1. AgCuTiTe3 (C2/m): r2SCAN+rVV10 distance to the convex hull 37 meV atom⁻¹, cohesive energy Ec 3.72 eV atom⁻¹, D_calc 6.79 g/cm3, DFT+SOC formation energy -0.426 eV atom⁻¹
2. trigonal CsNaZn2P2 (P-3m1): DFT (PBEsol) (remark: doubtful) average ε∞ 9.068, mean long-wavelength refractive index 3.011
3. FeIr (P-6m2): r2SCAN meta-GGA shear modulus G 124 GPa, modulus of elasticity in tension 320 GPa
4. monoclinic Ba2AuGa2 (C2/c): r2SCAN meta-GGA stiffness matrix element C11 66.2 GPa, stiffness matrix element C12 36.1 GPa, stiffness matrix element C13 29.3 GPa, stiffness matrix element C22 56.9 GPa, stiffness matrix element C23 19.0 GPa, stiffness matrix element C33 73.1 GPa
5. triclinic C12H22CdCl2N4S2 (P-1): r2SCAN + spin-orbit coupling hole-band spin splitting 0.00 meV, valence-band spin-splitting constant 0.00 eV Å, conduction-band spin splitting 0.00 meV, spin-splitting coefficient αCB 0.00 eV Å
6. monoclinic CuAuTe (C2/m): r2SCAN+rVV10 number of 3d electrons per copper atom in filled states 9.7, occupied Cu 3d band centre relative to EF -2.96 eV, number of 5d electrons per gold atom in filled states 9.7, occupied Au 5d band centre relative to EF -4.90 eV, number of 5s electrons per tellurium atom in filled states 1.9, occupied Te 5s band centre relative to EF -11.73 eV
7. rhombohedral HgIn4P4S (R3m), H in an interstitial position (H_i), optimal growth conditions for forming the defect: r2SCAN+rVV10 with HSE06 band edges formation energy at the VBM for charge state +1 0.39 eV, formation energy at the VBM for charge state 0 1.55 eV, formation energy at the VBM for charge state -1 3.14 eV
8. MoRu6 (C2/m): DFT-LDA DOS near EF (about ±0.2 eV) 1.089 states/eV per atom
9. orthorhombic Y2ReC2 (Pnma), (101)-oriented surface: r2SCAN meta-GGA work function 3.31 eV
10. triclinic NaLiCdSnS3Se (P1): r2SCAN meta-GGA effective mass of electrons 0.26 m_0
11. Ba2P (Cmce): r2SCAN+rVV10 single-layer thickness (outermost atoms, center to center) 3.43 Å, repeat distance per layer in the bulk 7.85 Å, shortest interlayer contact 5.03 Å
12. tetragonal LaRh2B2C (I4/mmm): r2SCAN meta-GGA unscreened Drude plasma frequency ħω_p 4.45 eV, smallest principal value of unscreened ħω_p 3.63 eV, first (lowest) plasmon energy 12.24 eV, solar absorptance of an opaque sample 47 %, daylight transmittance of a 10 nm film 24 %, hyperbolic bandwidth 0.00 eV
13. HfO2 (Pca21), (110) surface, 7.2 Å film: DFT (PBEsol) specific surface energy 1.58 J m⁻²
14. tetragonal V3HfCN3 (P4/mmm): PET-OMat-S (machine-learned potential) heat of formation -0.98 eV atom⁻¹
15. orthorhombic Sr2Ni10H (Cmmm): r2SCAN meta-GGA heat of formation 0.00 eV atom⁻¹
16. orthorhombic CsOH (Pnma), missing O atom (v_O): r2SCAN with HSE06 band edges (remark: further charges may be stable) ZPL position for electron capture by a center of charge +1 2.95 eV, structural relaxation energy after a defect of charge +1 captures an electron 2.93 eV
17. LiVMoO4Cl (P21/m): r2SCAN+U shifted to the HSE06 gap calculated onset energy in excess of the band gap Eg 0.01 eV, direct absorption onset at α = 10 μm⁻¹ 2.17 eV, optical absorption coefficient for vertical transitions at a wavelength of 589 nm 1.6 per μm, limiting efficiency of a 0.5-micrometre-thick solar cell based on the direct absorption spectrum 22.4 %
18. tetragonal ordered BeTe0.5Se0.5 (I-42d), missing Be atom (v_Be): r2SCAN with HSE06 band edges (remark: further charges may be stable) PL FWHM (300 K, electron capture, initial charge -1) 0.28 eV
19. Cs2GeBr3Cl2I (Cm): DFT (PBEsol) compression modulus 11 GPa
20. rhombohedral Ba3MnUS6 (R-3c): r2SCAN+rVV10 and PBEsol+U total (electronic + ionic) dielectric constant 16.5
21. orthorhombic La2PdSi (Amm2): DFT (PBEsol) (remark: doubtful) λep 0.849, mean free path of electrons at 300 K 1.827 nm
22. CaAu2Al3 (C2/m): r2SCAN meta-GGA ⟨V_Bader⟩(Ca) 14.1 Å³, ⟨V_Bader⟩(Au) 35.5 Å³, ⟨V_Bader⟩(Al) 10.4 Å³
23. hexagonal ScNiAs (P63mc): r2SCAN meta-GGA bare plasma frequency ωpl 1.20 eV, r.m.s. Fermi speed 2.95 ×10⁵ m/s, product of resistivity and mean free path 137 ×10⁻¹⁶ Ω m², smallest principal plasma frequency 0.89 eV, largest intraband plasma frequency 1.32 eV, ρ × λ (best axis) 127 ×10⁻¹⁶ Ω m²
24. Sr3Fe2VO9 (P-3m1): HSE06 hybrid DFT calculated E_gap 0.00 eV